First-principles data

## Sr3AlO4F [I4/mcm]
r2SCAN results
unit cell volume: 509.0 Å³
number of atoms in the cell: 36

## KFeVO4 [Cmcm]
PBE+U results
unit cell volume (Z = 4): 403.2 Å³
volume per atom: 14.40 Å³

## simple cubic elemental antimony
PBE results
unit cell volume (1 atom): 29.84 Å³

## Sc2IrNi3 [R-3m]
PBEsol results
unit cell volume (hexagonal axes, Z = 3): 251.0 Å³
volume per atom: 13.94 Å³

## SrCu4Si2 [Cmmm]
r2SCAN results
unit cell volume: 219.5 Å³
number of atoms in the cell: 14

## Sc3GeN [Pm-3m]
r2SCAN results
unit cell volume: 82.17 Å³
number of formula units Z: 1

## CaAu2Se2 [P-3m1]
r2SCAN results
unit cell volume (Z = 1): 122.4 Å³

## HfNbMo2 [Pm]
revTPSS results
unit cell volume: 68.85 Å³
number of formula units Z: 1
volume per atom: 17.21 Å³

## AsP3 [Cm]
r²SCAN+rVV10 results
unit cell volume: 165.4 Å³
number of formula units Z: 2

## Fe2Co3Si [P-3m1]
r2SCAN results
unit cell volume (6 atoms): 66.96 Å³

## Pb5Si3 [R3m]
PBEsol results
unit cell volume (hexagonal axes): 775.2 Å³
number of atoms in the cell: 24

## Ga4Te3Se3 [P1]
r2SCAN results
unit cell volume: 289.5 Å³
number of formula units Z: 1
volume per atom: 28.95 Å³

## Cu2Ga2SeTe3 [P1]
PBEsol results
remark: doubtful: it relaxed to a cell whose proportions differ from the given one's by over 8%
unit cell volume: 203.7 Å³
number of formula units Z: 1

## Ga6IrTeSe [P-62c]
PBEsol results
unit cell volume: 353.7 Å³
number of formula units Z: 2

## Ge3SnSi4 [Cm]
GFN1-xTB (tight binding) results
unit cell volume: 379.8 Å³
number of formula units Z: 2
volume per atom: 23.74 Å³

## TaMoW2 [Pmmm]
PBEsol results
unit cell volume: 64.09 Å³
number of atoms in the cell: 4